crystal; space group; theory; result
zinc-blende HgSe; -; vdW-DF-cx; volume of the conventional unit cell (8 atoms) 228.8 Å³
Ge2 Si2 Ti3 Zr1; Pmmm, #47; GGA-PBEsol; "cell volume 126.6 Å³; number of formula units Z 1"
Mg6SiO8; Fm-3m; r²SCAN; "unit cell volume (60 atoms) 573.0 Å³; volume per atom 9.550 Å³"
TiNb2Co2NiSi3; P21/c; r²SCAN; "unit cell volume 472.3 Å³; number of atoms in the cell 36; volume per atom 13.12 Å³"
W2MoSi6; C222; r²SCAN; "unit cell volume (18 atoms) 239.9 Å³; volume per atom 13.33 Å³"
CuRuCoNi; F-43m; GGA-PBEsol; "conventional cell volume (16 atoms) 187.4 Å³; volume per atom 11.71 Å³"
Be4 Na1 P3; R-3m, #166; r²SCAN; "volume of the unit cell (hexagonal axes) 344.8 Å³; number of formula units Z 3; volume per atom 14.37 Å³"
As1 Cs1 I2 Sr2; P-6m2, #187; rSCAN; unit cell volume (Z = 1) 247.8 Å³
F1 N1 Sr1; C2/m, #12; r2SCAN+rVV10; "volume of the conventional unit cell 185.8 Å³; number of formula units Z 4; volume per atom 15.48 Å³"
C1 O2; Pbcn, #60; r2SCAN+D3(BJ); volume of the conventional unit cell (12 atoms) 165.9 Å³
Ga1 Na1 Np1 O5; C2/c, #15; r²SCAN; unit cell volume (32 atoms) 456.6 Å³
Ti2CSb; R-3m; r²SCAN; "conventional cell volume (hexagonal axes) 182.4 Å³; number of formula units Z 3"